Simulation summary

compound; symmetry; functional; remark; result
LiTlCl2 (lithium thallium chloride); P63mc; r²SCAN+rVV10; -; "unit cell volume (8 atoms) 207.0 Å³; volume per atom 25.87 Å³"
intermetallic Ca2MgRh2; C2/m; DFT-r2SCAN; -; unit cell volume (10 atoms) 212.9 Å³
Zn2SbNi3O8; R-3m; DFT-HSE06; not the ground state; "unit cell volume (hexagonal axes) 450.7 Å³; number of atoms in the cell 42"
Tl2CuScBr6; Fm-3m; r²SCAN+rVV10; -; unit cell volume (40 atoms) 1141 Å³
HfOS (hafnium oxysulfide); P213; r²SCAN+rVV10; -; "unit cell volume (Z = 4) 181.7 Å³; volume per atom 15.14 Å³"
Sr2Au; Pnnm; HISS; -; "unit cell volume (Z = 2) 257.7 Å³; volume per atom 42.96 Å³"
Sn3HfO8 (tin hafnium oxide); P2; DFT-PBEsol; -; "unit cell volume 143.9 Å³; number of formula units Z 1"
Cs2Ag2TiS4 (cesium silver titanium sulfide); P42/mcm; r²SCAN+D3; -; "unit cell volume 491.6 Å³; number of formula units Z 2"
TiVPd2Si4; P4/mmm; DFT-r2SCAN; -; "unit cell volume 108.9 Å³; number of formula units Z 1"
CdMgSiS4; I-4; r²SCAN+rVV10; -; unit cell volume (Z = 2) 311.4 Å³
RbPdO6Br; P312; DFT (LDA); -; "unit cell volume 131.3 Å³; number of formula units Z 1"
Mo3Sb7; Im-3m; DFT-r2SCAN; -; "unit cell volume 890.2 Å³; number of formula units Z 4"
Nb4BN2; Cmcm; DFT-r2SCAN; -; "unit cell volume 342.2 Å³; number of formula units Z 4"
O3-NaCrO2; R-3m; DFT-r2SCAN; -; "unit cell volume (hexagonal axes) 121.3 Å³; number of atoms in the cell 12"
Au2AlInO4 (gold aluminum indium oxide); R-3m; DFT-HSE06; -; "unit cell volume (hexagonal axes) 308.7 Å³; number of formula units Z 3; volume per atom 12.86 Å³"
AuGa2; Fm-3m; WC; -; unit cell volume (12 atoms) 228.3 Å³
PdSnSb; F-43m; DFT-HSE06; -; "unit cell volume 277.3 Å³; number of atoms in the cell 12"
intermetallic ScMn2Sn; Fm-3m; DFT-r2SCAN; -; "unit cell volume 282.2 Å³; number of atoms in the cell 16"
intermetallic RuCo3Ni2; Amm2; PET-OMat-S (machine-learned potential); -; "unit cell volume 136.1 Å³; number of formula units Z 2"
RaCaPd2O6 (radium calcium palladium oxide); P3m1; DFT-PBEsol; -; unit cell volume (10 atoms) 147.9 Å³
K7OI4; C2/m; r²SCAN+rVV10; -; "unit cell volume (Z = 2) 1001 Å³; volume per atom 41.72 Å³"
intermetallic Pd2InGa; P4/mmm; DFT-PBEsol; -; "unit cell volume 63.04 Å³; number of formula units Z 1"
VIr3; Pm-3m; DFT-r2SCAN; -; "unit cell volume 55.28 Å³; number of atoms in the cell 4"
Cs2SrOsO6 (cesium strontium osmium oxide); Fm-3m; DFT-HSE06; -; unit cell volume (Z = 4) 674.1 Å³
LuHBr; R-3m; DFT-PBE; -; unit cell volume (hexagonal axes, 18 atoms) 380.2 Å³
γ-CuTi-type AgZr; -; rev-vdW-DF2; -; unit cell volume (4 atoms) 79.28 Å³
intermetallic Hf3MoZn2; Cmmm; DFT-r2SCAN; -; unit cell volume (Z = 4) 431.8 Å³
MgAlCrS4 (magnesium aluminum chromium sulfide); Imma; r²SCAN+rVV10; -; unit cell volume (28 atoms) 522.8 Å³
B27 iron monoboride; -; DFT-PBE; -; unit cell volume (Z = 4) 64.25 Å³
BaRuO5; R-3c; DFT-r2SCAN; -; "unit cell volume (hexagonal axes) 2085 Å³; number of atoms in the cell 126; volume per atom 16.55 Å³"
LiGdHfO4 (lithium gadolinium hafnium oxide); Pnnm; r²SCAN+rVV10; -; "unit cell volume 348.0 Å³; number of atoms in the cell 28"
Se (selenium); P3121; PET-MAD-S 1.6+D3(BJ) (machine-learned potential); doubtful: it relaxed to a cell whose proportions differ from the given one's by over 8%; "unit cell volume 82.76 Å³; number of atoms in the cell 3"